Q: What does DFT-HSE06 give for PbHfSi₂O₈ (Pmma, orthorhombic)?
A: The calculated bandgap energy is 3.04 eV.